First-principles data

At the PBE+D3 level, SrBa$_3$ (P6$_3$/mmc) shows a unit cell volume of 495.5 Å³ and a number of formula units Z of 2.
At the DFT (LDA) level, SnCu$_4$As$_{10}$ (R3m) shows a unit cell volume (hexagonal axes) of 925.1 Å³, a number of formula units Z of 3 and a volume per atom of 20.56 Å³.
At the r2SCAN+rVV10 level, PaBaCsS$_4$ (I4mm) shows a unit cell volume of 448.1 Å³, a number of atoms in the cell of 14 and a volume per atom of 32.01 Å³.
At the DFT-PBEsol level, γ′-AlNi$_3$ shows a unit cell volume (4 atoms) of 43.58 Å³ and a volume per atom of 10.90 Å³.
At the MACE-MPA-0 (machine-learned potential) level, hexagonal close-packed Pt shows a unit cell volume of 31.75 Å³ and a number of atoms in the cell of 2.
According to DFT (LDA), tetragonal WO$_3$ (P4/nmm) has a unit cell volume (8 atoms) of 109.1 Å³.
According to DFT-PBEsol, Y$_4$GaInAs$_6$ (Cm) has a unit cell volume of 667.6 Å³ and a number of atoms in the cell of 24.
At the DFT-r2SCAN level, AuIr$_2$Sc$_3$ (P4/mmm) shows a unit cell volume (Z = 1) of 105.1 Å³ and a volume per atom of 17.51 Å³.
According to r2SCAN+rVV10, Pb2Sn2S3Te (Amm2) has a unit cell volume (16 atoms) of 427.1 Å³.
According to DFT-HSE06, Os$_2$Si$_3$ (P-4c2) has a unit cell volume of 277.2 Å³ and a number of atoms in the cell of 20.
According to DFT-HSE06, AlAg$_2$ (I4/mmm) has a unit cell volume of 99.71 Å³ and a number of atoms in the cell of 6.
At the DFT-PBEsol level, L10 NiFe shows a unit cell volume of 21.70 Å³ and a number of formula units Z of 1.